Calculations on AgZn2InTe4 [I-42m] with r²SCAN yield a lattice thermal conductivity along the most conductive direction at 300 K (BTE, r2SCAN) of 3.85 W/mK and a lattice thermal conductivity enhancement on isotopic purification at 300 K (r2SCAN) of 0.83 %. Calculations on YSnGe [Cmcm] with r²SCAN (remark: metallic, and in good metals electrons carry most of the heat) yield a Pugh's ductility index (B/G) of 1.56, a speed of sound (longitudinal) of 4.49 km/s, a S-wave velocity V_S of 2.64 km/s, a Debye sound velocity v_D of 2.93 km/s, a T_D of 303 K and a minimum lattice thermal conductivity κ_min of 0.66 W/mK.